First-principles data

HSE06 hybrid DFT run on Fe3Ir13 (Amm2) (remark: other calculations of this phase find no net moment) finished: magnetic moment = 11.51 μB per formula unit
r2SCAN+U run on monoclinic manganese(III) oxyhydroxide (#4) finished: net moment per formula unit = 4.0 μB
r2SCAN meta-GGA run on La3Pd4Ge4 (Immm) finished: net moment = 0.00 μB per formula unit
r2SCAN meta-GGA run on orthorhombic LaCu4Ga (#65) finished: magnetic moment = 0.00 μB/formula unit
r2SCAN meta-GGA run on tetragonal YMg12 (#139) finished: magnetic moment per formula unit = 0.00 μB
r2SCAN+rVV10 run on orthorhombic RbNbWO6 (#74) finished: total spin moment = 0.00 μB/formula unit
HSE06 hybrid DFT run on tetragonal Rb2HgSiTe4 (#121) finished: total magnetic moment per formula unit = 0.00 μB
r2SCAN meta-GGA run on tetragonal SrRuO4 (#88) finished: net moment = 0.00 μB/formula unit